| Crystal | Symmetry | Method | Remark | Formation energy from the elements [eV/atom] | measured |
|---|---|---|---|---|---|
| orthorhombic SbSeBr | No. 62 | HSE06+D3 | - | -0.46 | - |
| cubic MoMn₃N | No. 221 | DFT (r2SCAN) | - | -0.11 | - |
| Cr3Si-type Ta₃Si | - | DFT (LDA) | doubtful: it includes the strain energy of another functional's geometry | -0.30 | Ta3Si (P42/n): formation enthalpy -0.4 eV/atom (298 K) |
| cubic Na₂LiAlF₆ | No. 225 | r2SCAN0 | - | -3.50 | - |